When MnSe₃Sn in No. 146 is calculated with DFT-PBE, the unit cell volume (hexagonal axes) is 741.9 Å³ and the number of formula units Z is 6.

We ran DFT (r2SCAN) on defect chalcopyrite cadmium thioaluminate and found that its cell volume V (Z = 2) is 317.7 Å³ and its volume per atom is 22.69 Å³.

When N₃NbTi₂ in No. 71 is calculated with DFT-PBE, the unit cell volume is 119.9 Å³ and the number of formula units Z is 2.

We ran r2SCAN+rVV10 on HfN₂Sr in No. 194 and found that its cell volume (8 atoms) is 112.4 Å³.

We ran MS-PBEl on PtCuS2 in Pmna and found that its volume of the conventional unit cell is 147.2 Å³ and its number of formula units Z is 2.

When CdMgS₂ in No. 141 is calculated with DFT-PBEsol, the unit-cell volume is 299.2 Å³ and the number of formula units Z is 4.

We ran DFT (r2SCAN) on neodymium hafnate pyrochlore and found that its cell volume V (88 atoms) is 1215 Å³ and its volume per atom is 13.81 Å³.

We ran r2SCAN+rVV10 on S₂Te₂TiW in No. 187 and found that its unit cell volume (6 atoms) is 133.6 Å³ and its volume per atom is 22.26 Å³.

When IrNaS₂ in No. 164 is calculated with PET-OMat-S (machine-learned potential), the cell volume (Z = 1) is 73.70 Å³.

When InNb₂Ti₂ in No. 139 is calculated with DFT (r2SCAN), the volume of the unit cell (10 atoms) is 182.7 Å³.

When WPt in Pmma is calculated with optB88-vdW, the cell volume is 62.48 Å³, the number of atoms in the cell is 4 and the volume per atom is 15.62 Å³.

When LiPtSiY in No. 216 is calculated with DFT-PBEsol, the volume of the conventional unit cell is 260.5 Å³ and the number of formula units Z is 4.

We ran DFT-PBEsol on AlGaIn₂O₆ in No. 8 and found that its unit cell volume (20 atoms) is 227.1 Å³.

When CrIr3Si4 in R3 is calculated with PET-OMat-S (machine-learned potential), the unit-cell volume (hexagonal axes, 24 atoms) is 326.8 Å³.

When Pt₃S₄Tl₂ in No. 166 is calculated with r2SCAN+rVV10, the volume of the conventional unit cell (hexagonal axes, Z = 3) is 657.2 Å³.

When GeSi3 in Imm2 is calculated with PET-OMat-S (machine-learned potential), the unit cell volume (16 atoms) is 338.4 Å³ and the volume per atom is 21.15 Å³.